Calculated properties

calcium ferrite-type SrIn$_2$O$_4$, (010) biaxial strain, ε = -1%; PBEsol; strain energy E$_s$ 2.115 meV per atom; mean biaxial stress (tension positive) -2.578 GPa
Rb$_3$CeHo$_3$Se$_8$ [R$\bar{3}$m]; r2SCAN+rVV10; electron density-of-states effective mass 29 m_e; effective density of states at the conduction band edge at 300 K 3.9e+21 cm^-3; energy separation to the next conduction band 0.18 eV; hole effective mass 1.1 m_e; hole DOS effective mass 2.3 m_e; effective DOS N$_v$ (T = 300 K) 8.8e+19 cm^-3
Ag2Au8Bi [C2/m]; r2SCAN; unscreened intraband plasma energy 5.29 eV; lowest bare plasma energy over all polarisations 4.79 eV; plasmonic figure of merit −ε′/ε″ at 633 nm 1.1; solar absorptance of an opaque sample 28 %; daylight transmission at 10 nm thickness 34 %; hyperbolic spectral bandwidth Δ(ħω) 0.00 eV
SiO2 [P6322]; r2SCAN; frequency of the most intense Raman mode 292 cm⁻¹; percent area of the most intense Raman band 94; scattering efficiency of the strongest Raman line 34 ×10⁻⁹ per cm per sr; spectrally integrated Raman efficiency (all bands) 36 ×10⁻⁹ per cm per sr; directionally averaged high-frequency permittivity 2.09 [observed: SiO2 (amorphous): electronic permittivity 2.098 (extrapolated from visible refractive index, refractive index dispersion)]
NbPtSi(210) slab [Pnma], top layer Si, then Nb; r2SCAN; average surface stress (f$_{xx}$ + f$_{yy}$)/2 (positive in tension) 3.6 N/m
cubic C(111)/BAs(111)B; r2SCAN+rVV10; shortest distance across the interface 1.61 angstrom
LaMgPd [Pnma]; r2SCAN; bulk modulus B 63 GPa
MnRuBe$_4$ [F$\bar{4}$3m]; r2SCAN; g(E$_F$) 0.24 per eV per atom
InB$_4$O$_7$ [Pmn2$_1$], temp. 300 K; r2SCAN; a-axis κ$_{ph}$ within one 100 nm crystallite 3.2 W m-1 K-1; b-axis κ$_{ph}$ within one 100 nm crystallite 6.4 W m-1 K-1; intragranular κ$_{lat}$ along the c axis (grain size 100 nm) 6.1 W m-1 K-1
baddeleyite (ZrO$_2$), (C$_\text{O}$–H$_\text{i}$) defect complex; r2SCAN; binding energy of the complex (C$_\text{O}$ (q = +2) + H$_\text{i}$ (q = +1) ⇌ (C$_\text{O}$-H$_\text{i}$) (q = +3), positive means attraction) 0.92 eV; binding energy of the complex (C$_\text{O}$ (q = 0) + H$_\text{i}$ (q = +1) ⇌ (C$_\text{O}$-H$_\text{i}$) (q = +1), positive means attraction) 1.70 eV; binding energy of the complex (C$_\text{O}$ (q = -2) + H$_\text{i}$ (q = +1) ⇌ (C$_\text{O}$-H$_\text{i}$) (q = -1), positive means attraction) 1.60 eV; binding energy of the complex (C$_\text{O}$ (q = -2) + H$_\text{i}$ (q = -1) ⇌ (C$_\text{O}$-H$_\text{i}$) (q = -3), positive means attraction) -0.28 eV
AcPuO$_5$ [Immm]; r2SCAN+U; maximum integrated spin magnetization within an atomic sphere 1.12 μB
CuSc$_2$AsSe$_2$ [R3m], wavelength: 248; HSE06 with independent particles; optical absorption coefficient at 248 nm (HSE06 bands) 94.23 per μm; independent-particle optical dielectric constant from the HSE06 band structure 10.47
Ba2SrRu3O9 [R-3m]; SevenNet-l3i5 (machine-learned potential); atomic volume 14 Å3/atom
C$_6$H$_{12}$CaN$_4$O$_9$S$_2$ [P$\bar{1}$]; HSE06; calculated min. direct gap 5.94 eV; calculated band gap with SOC 5.94 eV
Ac$_2$Te$_2$S [Cmc2$_1$]; r2SCAN+rVV10; effective hole mass along the crystallographic c axis 1.0 m_e; m$_h$* (∥ a) 1.3 m_e; hole effective mass along b 7.6 m_e
VRuRh$_2$ [P4/mmm]; r2SCAN; main component V$_{zz}$ of the EFG tensor at V 0.55 ×10²¹ V/m²; η$_Q$(V) 0.00; absolute value of the nuclear quadrupole coupling constant of vanadium 0.687 MHz; highest V NQR frequency 0.147 MHz; main component V$_{zz}$ of the EFG tensor at Ru -1.85 ×10²¹ V/m²; η$_Q$(Ru) 0.00
ordered Cs$_{0.5}$Rb$_{0.5}$YSe$_2$(11$\bar{2}$0) slab [P$\bar{6}$m2], d$_{slab}$ = 6.3 Å; mBEEF; surface ionisation energy 4.3 eV
ordered Rb$_2$Zr$_{0.5}$Ti$_{0.5}$P$_2$ [I222]; PBEsol; bulk modulus B 24 GPa
Ta$_2$NiAl$_3$ [R$\bar{3}$m]; r2SCAN; E$_{form}$ -0.5 eV/atom
Pt4Cu7 [P-1]; r2SCAN; maximum ρλ over the transport axes 14.3 ×10⁻¹⁶ Ω m²
CsVO$_2$(NO$_3$)$_2$ [P2$_1$2$_1$2$_1$]; r2SCAN; convex hull distance ΔE$_{hull}$ 0.0 meV per atom; energy of cohesion 4.38 eV/atom; ρ 2.87 g/cm3
Rh$_2$O$_3$(100)/Ba$_4$As$_2$O(001); r2SCAN+rVV10; interfacial work of separation 1.79 J/m^2; shortest distance across the interface 2.49 angstrom; interface dipole barrier 2.00 eV
Nb4ZnGeC2 [P-6m2]; r2SCAN; maximum ρλ over the transport axes 26.8 ×10⁻¹⁶ Ω m²
WO(PO$_4$) [P2$_1$2$_1$2$_1$]; r2SCAN+U; J$_s$ 0.12 T
Bi$_2$PtO$_6$ [P2$_1$/c]; r2SCAN+rVV10; atomic volume 13 Å3/atom
C6H8O4 [P1], at 4 GPa; r2SCAN+D4 (remark: doubtful); hole effective mass (harmonic mean over directions) 4.159 m_e
HfTaIr$_2$ [P4/mmm]; r2SCAN; imaginary part of the interband dielectric function at 3 eV 21; imaginary part of the interband dielectric function at 5 eV 14
Mg$_2$PdSn$_2$ [C2/m]; r2SCAN; atomic volume 22 Å3/atom
Li$_2$NiMn$_2$AlO$_8$ [C2/m]; r2SCAN+U; ρ 4.25 g/cm3; formation energy ΔE$_{cp}$ relative to the most competing phases 3 meV per atom
MgAs$_2$O$_6$ [P6$_3$/mcm], temp. 300 K; r2SCAN; a-axis κ$_{ph}$ within one 100 nm crystallite 12 W m-1 K-1; b-axis κ$_{ph}$ within one 100 nm crystallite 12 W m-1 K-1; intragranular κ$_{lat}$ along the c axis (grain size 100 nm) 6.8 W m-1 K-1
Tb2ZrS5 [Pnma]; r2SCAN; Pugh's ductility index (B/G) 1.87; longitudinal elastic wave velocity (v$_l$) 5.20 km s⁻¹; v$_t$ 2.91 km s⁻¹; average elastic wave velocity v$_m$ 3.24 km s⁻¹; characteristic Debye temperature Θ 352 K; minimum lattice thermal conductivity 0.82 W m-1 K-1
CsPbI$_2$Br [I4/mcm]; r2SCAN+rVV10; convex hull distance ΔE$_{hull}$ 48 meV per atom; energy of cohesion 2.90 eV/atom; ρ 4.87 g/cm3; DFT+SOC formation energy -1.190 eV/atom